Computed values

Q: What does r²SCAN+rVV10 give for Y₆Rh₂AuTe₃ (space group C2/m, No. 12)?
A: The spectral reflectance R(λ) at 450 nm is 36 %, the spectral reflectance R(λ) at 550 nm is 33 %, the spectral reflectance R(λ) at 633 nm is 28 % and the spectral reflectance R(λ) at 650 nm is 29 %.

Q: What does DFT (r2SCAN) give for monoclinic Ca$_3$MgRh (space group #12)?
A: The spectral reflectance R(λ) at 450 nm is 54 %, the spectral reflectance R(λ) at 550 nm is 56 %, the spectral reflectance R(λ) at 633 nm is 60 % and the spectral reflectance R(λ) at 650 nm is 61 %.

Task: estimate the DFT (r2SCAN) result for tetragonal Sc$_4$Ir$_3$Al$_{16}$ (space group #123).
Answer: spectral reflectance R(λ) at 450 nm 52 %, spectral reflectance R(λ) at 550 nm 54 %, spectral reflectance R(λ) at 633 nm 56 % and spectral reflectance R(λ) at 650 nm 57 %

Task: estimate the DFT (r2SCAN) result for orthorhombic LaNi$_5$P$_3$ (space group #63).
Answer: spectral reflectance R(λ) at 450 nm 44 %, spectral reflectance R(λ) at 550 nm 48 %, spectral reflectance R(λ) at 633 nm 52 % and spectral reflectance R(λ) at 650 nm 52 %

Task: estimate the DFT (r2SCAN) result for tetragonal BaAg$_5$Cd (space group #119).
Answer: spectral reflectance R(λ) at 450 nm 59 %, spectral reflectance R(λ) at 550 nm 74 %, spectral reflectance R(λ) at 633 nm 77 % and spectral reflectance R(λ) at 650 nm 77 %

Task: estimate the DFT (r2SCAN) result for trigonal Ti$_2$N (space group #164).
Answer: spectral reflectance R(λ) at 450 nm 45 %, spectral reflectance R(λ) at 550 nm 49 %, spectral reflectance R(λ) at 633 nm 52 % and spectral reflectance R(λ) at 650 nm 52 %

Task: estimate the DFT (r2SCAN) result for orthorhombic Pd$_5$AgAu$_2$ (space group #55).
Answer: spectral reflectance R(λ) at 450 nm 55 %, spectral reflectance R(λ) at 550 nm 61 %, spectral reflectance R(λ) at 633 nm 64 % and spectral reflectance R(λ) at 650 nm 65 %

Q: What does DFT (r2SCAN) give for orthorhombic YPdIn$_2$ (space group #63)?
A: The spectral reflectance R(λ) at 450 nm is 52 %, the spectral reflectance R(λ) at 550 nm is 51 %, the spectral reflectance R(λ) at 633 nm is 56 % and the spectral reflectance R(λ) at 650 nm is 57 %.

Task: estimate the DFT (r2SCAN) result for LaNi2RuGa4 (space group R-3m).
Answer: spectral reflectance R(λ) at 450 nm 49 %, spectral reflectance R(λ) at 550 nm 48 %, spectral reflectance R(λ) at 633 nm 51 % and spectral reflectance R(λ) at 650 nm 51 %

Q: What does DFT (r2SCAN) give for rhombohedral V$_2$Mn$_3$Ge$_2$ (space group #160)?
A: The spectral reflectance R(λ) at 450 nm is 48 %, the spectral reflectance R(λ) at 550 nm is 53 %, the spectral reflectance R(λ) at 633 nm is 51 % and the spectral reflectance R(λ) at 650 nm is 50 %.

Task: estimate the DFT (r2SCAN) result for monoclinic Sc$_5$ZrN$_4$ (space group #12).
Answer: spectral reflectance R(λ) at 450 nm 27 %, spectral reflectance R(λ) at 550 nm 45 %, spectral reflectance R(λ) at 633 nm 50 % and spectral reflectance R(λ) at 650 nm 51 %

Q: What does DFT (r2SCAN) give for monoclinic HfIrZn$_{11}$ (space group #12)?
A: The spectral reflectance R(λ) at 450 nm is 52 %, the spectral reflectance R(λ) at 550 nm is 54 %, the spectral reflectance R(λ) at 633 nm is 58 % and the spectral reflectance R(λ) at 650 nm is 58 %.

Task: estimate the DFT (r2SCAN) result for Ag2Zn (space group I4/mmm).
Answer: spectral reflectance R(λ) at 450 nm 63 %, spectral reflectance R(λ) at 550 nm 92 %, spectral reflectance R(λ) at 633 nm 95 % and spectral reflectance R(λ) at 650 nm 95 %

Q: What does DFT (r2SCAN) give for hexagonal MgZr$_4$SnC$_2$ (space group #187)?
A: The spectral reflectance R(λ) at 450 nm is 40 %, the spectral reflectance R(λ) at 550 nm is 45 %, the spectral reflectance R(λ) at 633 nm is 50 % and the spectral reflectance R(λ) at 650 nm is 52 %.

Task: estimate the DFT (r2SCAN) result for cubic V$_7$Ru (space group #229).
Answer: spectral reflectance R(λ) at 450 nm 55 %, spectral reflectance R(λ) at 550 nm 58 %, spectral reflectance R(λ) at 633 nm 59 % and spectral reflectance R(λ) at 650 nm 59 %

Task: estimate the DFT (r2SCAN) result for NiRh3B2 (space group C2/m).
Answer: spectral reflectance R(λ) at 450 nm 48 %, spectral reflectance R(λ) at 550 nm 55 %, spectral reflectance R(λ) at 633 nm 61 % and spectral reflectance R(λ) at 650 nm 62 %

Task: estimate the DFT (r2SCAN) result for orthorhombic ZrNiZn$_2$ (space group #63).
Answer: spectral reflectance R(λ) at 450 nm 56 %, spectral reflectance R(λ) at 550 nm 57 %, spectral reflectance R(λ) at 633 nm 55 % and spectral reflectance R(λ) at 650 nm 56 %

Q: What does DFT (r2SCAN) give for tetragonal Ta$_3$Mo$_2$Au (space group #123)?
A: The spectral reflectance R(λ) at 450 nm is 54 %, the spectral reflectance R(λ) at 550 nm is 58 %, the spectral reflectance R(λ) at 633 nm is 59 % and the spectral reflectance R(λ) at 650 nm is 59 %.

Q: What does DFT (r2SCAN) give for orthorhombic AuSn (space group #63)?
A: The spectral reflectance R(λ) at 450 nm is 67 %, the spectral reflectance R(λ) at 550 nm is 78 %, the spectral reflectance R(λ) at 633 nm is 84 % and the spectral reflectance R(λ) at 650 nm is 85 %.

Q: What does DFT (r2SCAN) give for orthorhombic LaPt$_2$Cu$_3$ (space group #65)?
A: The spectral reflectance R(λ) at 450 nm is 55 %, the spectral reflectance R(λ) at 550 nm is 62 %, the spectral reflectance R(λ) at 633 nm is 61 % and the spectral reflectance R(λ) at 650 nm is 61 %.

Q: What does DFT (r2SCAN) give for rhombohedral ScZrZn$_{17}$ (space group #160)?
A: The spectral reflectance R(λ) at 450 nm is 58 %, the spectral reflectance R(λ) at 550 nm is 56 %, the spectral reflectance R(λ) at 633 nm is 57 % and the spectral reflectance R(λ) at 650 nm is 57 %.

Task: estimate the DFT (r2SCAN) result for NiRh6Ir5 (space group Cmmm).
Answer: spectral reflectance R(λ) at 450 nm 76 %, spectral reflectance R(λ) at 550 nm 79 %, spectral reflectance R(λ) at 633 nm 80 % and spectral reflectance R(λ) at 650 nm 80 %

Task: estimate the DFT (r2SCAN) result for orthorhombic Er$_2$Al$_3$Ge$_4$ (space group #64).
Answer: spectral reflectance R(λ) at 450 nm 62 %, spectral reflectance R(λ) at 550 nm 63 %, spectral reflectance R(λ) at 633 nm 63 % and spectral reflectance R(λ) at 650 nm 63 %

Task: estimate the DFT (r2SCAN) result for HfTaIr6 (space group P4/mmm).
Answer: spectral reflectance R(λ) at 450 nm 58 %, spectral reflectance R(λ) at 550 nm 51 %, spectral reflectance R(λ) at 633 nm 48 % and spectral reflectance R(λ) at 650 nm 48 %

Task: estimate the DFT (r2SCAN) result for cubic La$_4$PtGa$_{12}$ (space group #229).
Answer: spectral reflectance R(λ) at 450 nm 64 %, spectral reflectance R(λ) at 550 nm 69 %, spectral reflectance R(λ) at 633 nm 67 % and spectral reflectance R(λ) at 650 nm 66 %

Task: estimate the DFT (r2SCAN) result for TiRh2Pt5 (space group Pbam).
Answer: spectral reflectance R(λ) at 450 nm 72 %, spectral reflectance R(λ) at 550 nm 71 %, spectral reflectance R(λ) at 633 nm 72 % and spectral reflectance R(λ) at 650 nm 72 %

Q: What does DFT (r2SCAN) give for orthorhombic Ca$_2$Pd$_5$Ga$_4$ (space group #69)?
A: The spectral reflectance R(λ) at 450 nm is 52 %, the spectral reflectance R(λ) at 550 nm is 61 %, the spectral reflectance R(λ) at 633 nm is 63 % and the spectral reflectance R(λ) at 650 nm is 63 %.

Q: What does DFT (r2SCAN) give for trigonal WMoBe$_4$ (space group #164)?
A: The spectral reflectance R(λ) at 450 nm is 55 %, the spectral reflectance R(λ) at 550 nm is 57 %, the spectral reflectance R(λ) at 633 nm is 60 % and the spectral reflectance R(λ) at 650 nm is 60 %.

Task: estimate the DFT (r2SCAN) result for colusite Cu$_{13}$Ge$_3$WS$_{16}$.
Answer: spectral reflectance R(λ) at 450 nm 26 %, spectral reflectance R(λ) at 550 nm 36 %, spectral reflectance R(λ) at 633 nm 32 % and spectral reflectance R(λ) at 650 nm 32 %

Task: estimate the DFT (r2SCAN) result for cubic LaAg$_4$Au (space group #216).
Answer: spectral reflectance R(λ) at 450 nm 55 %, spectral reflectance R(λ) at 550 nm 46 %, spectral reflectance R(λ) at 633 nm 60 % and spectral reflectance R(λ) at 650 nm 61 %

Q: What does DFT (r2SCAN) give for orthorhombic Ca$_3$MgZn (space group #63)?
A: The spectral reflectance R(λ) at 450 nm is 47 %, the spectral reflectance R(λ) at 550 nm is 56 %, the spectral reflectance R(λ) at 633 nm is 76 % and the spectral reflectance R(λ) at 650 nm is 76 %.

Task: estimate the DFT (r2SCAN) result for rhombohedral Zr$_3$Cu$_2$Al$_7$ (space group #166).
Answer: spectral reflectance R(λ) at 450 nm 55 %, spectral reflectance R(λ) at 550 nm 57 %, spectral reflectance R(λ) at 633 nm 56 % and spectral reflectance R(λ) at 650 nm 56 %